{"formula": "LuTe", "sg": "P-6m2, no. 187", "xc": "PBEsol", "minimum optical phonon frequency ω_min at the Γ point (imaginary modes negative) [1/cm]": 141.1, "directionally averaged linear coefficient of thermal expansion (CTE) at 300 K [10⁻⁶/K]": 11.44, "in-plane (⊥ c) coefficient of linear thermal expansion at 300 K [10⁻⁶/K]": 11.18, "linear expansion coefficient α∥c at 300 K [10⁻⁶/K]": 11.94, "overall Grueneisen parameter (T = 300 K)": 1.506, "isobaric heat capacity at 300 K [J/(mol K)]": 50.84}